{"formula": "CsKAu2", "sg": "No. 187", "xc": "r2SCAN+rVV10", "total magnetic moment per formula unit [μB]": 0.00}
{"formula": "Rb2KVI6", "sg": "No. 148", "xc": "r2SCAN+U+rVV10", "total magnetic moment per formula unit [μB]": 2.0}
{"formula": "Ag2TeBr6", "sg": "No. 148", "xc": "r2SCAN+D4", "total magnetic moment per formula unit [μB]": 0.00}
{"formula": "NiCu2Au5", "sg": "No. 55", "xc": "r²SCAN", "total magnetic moment per formula unit [μB]": 0.00}
{"formula": "Mn3Fe5", "sg": "R32", "xc": "HSE06", "remark": "another spin order may be lower", "total magnetic moment per formula unit [μB]": 26.79}
{"formula": "TaVSe5", "sg": "No. 107", "xc": "PBE", "remark": "another spin order may be lower", "total magnetic moment per formula unit [μB]": 0.82}
{"formula": "AgBi5Nb4O18", "sg": "No. 8", "xc": "r2SCAN+rVV10", "total magnetic moment per formula unit [μB]": 0.00}
{"formula": "Pb3Bi2Te6", "sg": "No. 166", "xc": "r2SCAN+rVV10", "total magnetic moment per formula unit [μB]": 0.00}
{"formula": "LiZrNF2", "sg": "No. 156", "xc": "rev-vdW-DF2", "total magnetic moment per formula unit [μB]": 0.00}
{"formula": "FeRe2O8", "sg": "No. 12", "xc": "r2SCAN+U+rVV10", "remark": "the magnetic order is undecided", "total magnetic moment per formula unit [μB]": 4.00}
{"formula": "ScPd2Cd", "sg": "Fm-3m", "xc": "r²SCAN", "total magnetic moment per formula unit [μB]": 0.00}
{"formula": "Zn4TeSe3", "sg": "No. 160", "xc": "HSEsol", "total magnetic moment per formula unit [μB]": 0.00}